DFT results

Calculations on an As(0001) contact to single-layer α-In₂Se₃ (octahedral In down) with r²SCAN+rVV10 yield an ideal work of separation (unrelaxed) of 0.273 J m⁻², a sheet-to-surface distance of 3.25 Å, a contact work function of 4.727 eV and a sheet-induced vacuum level shift of -0.829 eV.

Calculations on a Mo(100) contact to single-layer WS₂ with r²SCAN+rVV10 yield an ideal work of separation (unrelaxed) of 1.87 J m⁻², a sheet-to-surface distance of 2.15 Å, a contact work function of 3.91 eV and a sheet-induced vacuum level shift of 0.565 eV.

With r²SCAN+rVV10, we obtain for an Ag(110) contact to single-layer ZrS₂ an ideal work of separation (unrelaxed) of 0.934 J m⁻², a sheet-to-surface distance of 2.28 Å, a contact work function of 4.15 eV and a sheet-induced vacuum level shift of 1.08 eV.

With r²SCAN+rVV10, we obtain for an Au(111) contact to single-layer GaSe an ideal work of separation (unrelaxed) of 0.478 J m⁻², a sheet-to-surface distance of 3.039 Å, a contact work function of 5.321 eV and a sheet-induced vacuum level shift of -0.915 eV.

Calculations on a Pb(111) contact to single-layer α-In₂Se₃ (octahedral In down) with r²SCAN+rVV10 yield an ideal work of separation (unrelaxed) of 0.550 J m⁻², a sheet-to-surface distance of 3.035 Å and a contact work function of 3.857 eV.

Calculations on a PtTe₂ contact to single-layer PdSe₂ with r²SCAN+rVV10 yield an ideal work of separation (unrelaxed) of 0.302 J m⁻², a sheet-to-surface distance of 3.16 Å, a contact work function of 4.40 eV and a sheet-induced vacuum level shift of 0.136 eV.

With r²SCAN+rVV10, we obtain for a Re(0001) contact to single-layer MoTe₂ an ideal work of separation (unrelaxed) of 1.33 J m⁻², a sheet-to-surface distance of 2.65 Å, a contact work function of 5.18 eV and a sheet-induced vacuum level shift of -0.953 eV.

With r²SCAN+rVV10, we obtain for an Ag(100) contact to single-layer MoTe₂ an ideal work of separation (unrelaxed) of 0.768 J m⁻², a sheet-to-surface distance of 2.801 Å and a contact work function of 4.356 eV.

Calculations on a TaSe₂ contact to single-layer SnS with r²SCAN+rVV10 yield an ideal work of separation (unrelaxed) of 0.391 J m⁻², a sheet-to-surface distance of 3.08 Å, a contact work function of 5.59 eV and a sheet-induced vacuum level shift of -0.657 eV.

With r²SCAN+rVV10, we obtain for a ZrN(100) contact to single-layer ZrSe₂ an ideal work of separation (unrelaxed) of 1.69 J m⁻², a sheet-to-surface distance of 2.78 Å, a contact work function of 2.20 eV and a sheet-induced vacuum level shift of 2.76 eV.

Calculations on a Co(0001) contact to single-layer PtS₂ with r²SCAN+rVV10 yield an ideal work of separation (unrelaxed) of 1.64 J m⁻², a sheet-to-surface distance of 2.07 Å, a contact work function of 5.18 eV and a sheet-induced vacuum level shift of 0.137 eV.

With r²SCAN+rVV10, we obtain for a Co(0001) contact to single-layer BiOCl an ideal work of separation (unrelaxed) of 0.489 J m⁻², a sheet-to-surface distance of 2.551 Å, a contact work function of 5.102 eV and a sheet-induced vacuum level shift of -0.773 eV.

Calculations on monolayer BiOCl on MoSi2(110) with r²SCAN+rVV10 yield an ideal work of separation (unrelaxed) of 0.513 J m⁻², a sheet-to-surface distance of 2.87 Å, a contact work function of 4.19 eV and a sheet-induced vacuum level shift of 0.0421 eV.

Calculations on a Nb₂CS₂ contact to single-layer ZrS₂ with r²SCAN+rVV10 yield an ideal work of separation (unrelaxed) of 0.269 J m⁻², a sheet-to-surface distance of 3.352 Å, a contact work function of 5.749 eV and a sheet-induced vacuum level shift of -0.003 eV.

Calculations on a Pb(111) contact to single-layer MoSSe (S side down) with r²SCAN+rVV10 yield an ideal work of separation (unrelaxed) of 0.460 J m⁻², a sheet-to-surface distance of 3.20 Å, a contact work function of 3.88 eV and a sheet-induced vacuum level shift of 0.0778 eV.

Calculations on a 1T-TaSe₂ contact to single-layer SnO with r²SCAN+rVV10 yield an ideal work of separation (unrelaxed) of 0.247 J m⁻², a sheet-to-surface distance of 3.499 Å and a contact work function of 4.820 eV.

Calculations on a Tl(101̄0) contact to single-layer GaSe with r²SCAN+rVV10 yield an ideal work of separation (unrelaxed) of 0.320 J m⁻², a sheet-to-surface distance of 3.11 Å, a contact work function of 3.67 eV and a sheet-induced vacuum level shift of 0.193 eV.

With r²SCAN+rVV10, we obtain for an Al(110) contact to single-layer TiS₃ (remark: the sheet didn't stay whole) an ideal work of separation (unrelaxed) of 1.82 J m⁻², a sheet-to-surface distance of 2.17 Å, a contact work function of 4.13 eV and a sheet-induced vacuum level shift of 0.842 eV.